crystal; symmetry; theory; threshold energy hν for an absorption coefficient of 5 per μm (insulator, DMFT) [eV]; DMFT-calculated solar absorptivity at a film thickness of 200 nm [%]; α_DMFT(λ = 633 nm) [per μm]; DMFT-calculated reflectivity R at λ = 633 nm [%]; paramagnetic band gap in the DMFT optical calculation [eV]
NiV₂O₄(SeO₃)₂; P1̄, no. 2; r2SCAN+DMFT at 600 K with no U on the anions; 2.5; 19; 0.0; 19; 2.2